Ba₂Sn₃O₈ (C2/m) (at T = 600 K) was studied in DFT-r2SCAN, where its cubic force at classical thermal amplitudes (% of harmonic) equals 22, its percent of heat-carrying phonon scattering due to four-phonon processes equals 7 and its 100 × κ_C/(κ_P + κ_C) equals 11.